* C14H40N6O16 (P-1): r2SCAN+rVV10 mean Bader basin volume (C) 6.8 Å³, mean Bader basin volume (H) 3.7 Å³, mean Bader basin volume (O) 17.5 Å³, mean Bader basin volume (N) 11.9 Å³
* TbAuSn (P63mc): r2SCAN mean Bader basin volume (Tb) 17.9 Å³, mean Bader basin volume (Au) 27.4 Å³, mean Bader basin volume (Sn) 25.4 Å³
* Hf2ZrNi3PdAs4 (Pm): r2SCAN mean Bader basin volume (Hf) 13.5 Å³, mean Bader basin volume (Zr) 13.9 Å³, mean Bader basin volume (Ni) 13.1 Å³, mean Bader basin volume (Pd) 18.9 Å³, mean Bader basin volume (As) 20.8 Å³
* Ba3UTe7 (Imm2): r2SCAN+rVV10 mean Bader basin volume (Ba) 28.7 Å³, mean Bader basin volume (U) 22.2 Å³, mean Bader basin volume (Te) 43.5 Å³